compound & symmetry & functional & result \\
\hline
Cd$_{2}$Si$_{2}$PSb$_{3}$ & C2, monoclinic & mBEEF & volume of the unit cell 440.6 Å³; number of formula units Z 2 \\
LaCu$_{2}$Sb$_{2}$O$_{4}$Te$_{2}$ & I4/mmm, tetragonal & r2SCAN+rVV10 & volume of the unit cell 398.0 Å³; number of formula units Z 2 \\
ordered PbGe$_{0.5}$Si$_{0.5}$ & R3m, rhombohedral & LDA & volume of the unit cell (hexagonal axes, 12 atoms) 320.3 Å³ \\
GeBiSbS$_{4}$ & R3m, rhombohedral & LDA & volume of the unit cell (hexagonal axes) 465.0 Å³; number of formula units Z 3; volume per atom 22.14 Å³ \\
CuAu-ordered In$_{0.5}$Ga$_{0.5}$Sb & - & r2SCAN & volume of the unit cell 126.8 Å³; number of atoms in the cell 4; volume per atom 31.71 Å³ \\
LaNi$_{2}$Ga & R-3m, rhombohedral & PBEsol & volume of the unit cell (hexagonal axes, Z = 3) 212.0 Å³ \\
Fe$_{2}$CoMn & P4/mmm, tetragonal & PET-OMat-S (machine-learned potential) & volume of the unit cell 45.17 Å³; number of formula units Z 1 \\
NbRuCu & I4mm, tetragonal & r2SCAN+SOC & volume of the unit cell (Z = 2) 87.23 Å³; volume per atom 14.54 Å³ \\
CoSO$_{4}$ & Cmcm, orthorhombic & PBEsol & volume of the unit cell 262.1 Å³; number of atoms in the cell 24 \\
(N$_{2}$H$_{6}$)(AsF$_{3}$)F$_{2}$ & Pnn2, orthorhombic & r2SCAN & volume of the unit cell (56 atoms) 538.7 Å³ \\
BeHg$_{4}$STe$_{4}$ & Imm2, orthorhombic & r2SCAN & volume of the unit cell (Z = 2) 610.9 Å³ \\
Fe$_{2}$CoNi$_{2}$ & Imm2, orthorhombic & EAM (force field) & volume of the unit cell 112.5 Å³; number of atoms in the cell 10 \\
Ta$_{8}$CN$_{7}$ & Fm-3m, cubic & r2SCAN & volume of the unit cell 685.4 Å³; number of formula units Z 4; volume per atom 10.71 Å³ \\
In$_{4}$AlGa$_{3}$S$_{2}$Se$_{6}$ & P3m1, trigonal & PBE+D3(BJ) & volume of the unit cell 416.2 Å³; number of formula units Z 1 \\
TlSe$_{2}$ & I4/mcm, tetragonal & r2SCAN & volume of the unit cell 337.1 Å³; number of atoms in the cell 12 \\
Pd$_{2}$Ni$_{3}$ & R-3m, rhombohedral & EAM (force field) & volume of the unit cell (hexagonal axes) 191.7 Å³; number of atoms in the cell 15 \\